| Formula | Symmetry | Method | Result |
|---|---|---|---|
| Fe$_6$GaGe (iron gallium germanide) | P4/mmm, No. 123 | MACE-MPA-0 (machine-learned potential) | unit-cell volume (Z = 1) 97.88 Å³ |
| CsScO$_2$ (cesium scandium oxide) | P2$_1$/c, No. 14 | r2SCAN+rVV10 | unit cell volume 347.0 Å³; number of formula units Z 4 |
| K$_2$PdTe$_2$ (potassium palladium telluride) | Immm, No. 71 | DFT-r2SCAN | volume of the conventional unit cell (10 atoms) 327.8 Å³; volume per atom 32.78 Å³ |
| Pb2ZrTiO6 | P4mm | PET-OMAD-S+D3(BJ) (machine-learned potential) | unit cell volume (10 atoms) 130.5 Å³; volume per atom 13.05 Å³ |
| Ag$_2$InAlO$_4$ (silver indium aluminum oxide) | P$\bar{3}$m1, No. 164 | r2SCANh | unit cell volume 101.9 Å³; number of formula units Z 1 |
| Sc$_4$HfTaCo$_6$ intermetallic | I4/mmm, No. 139 | SevenNet-0 (machine-learned potential) | unit-cell volume 363.8 Å³; number of formula units Z 2 |
| SrMnBr$_4$ (strontium manganese bromide) | P2/m, No. 10 | r2SCAN+U+rVV10 | conventional cell volume (6 atoms) 189.2 Å³; volume per atom 31.54 Å³ |
| Mg$_5$Cd$_2$Se$_7$ (magnesium cadmium selenide) | Immm, No. 71 | DFT (LDA) | unit cell volume (Z = 2) 581.0 Å³ |